Computed values

crystal & symmetry & case & theory & S (300 K, doping 1e+18 cm⁻³) [μV K⁻¹] & S (300 K, doping 1e+19 cm⁻³) [μV K⁻¹] & S (300 K, doping 1e+20 cm⁻³) [μV K⁻¹] & S (300 K, doping 1e+21 cm⁻³) [μV K⁻¹] \\
\hline
Hf3O3N2 & No. 36 & electrons as charge carriers & r2SCAN with spin–orbit coupling & -656 & -458 & -265 & -99 \\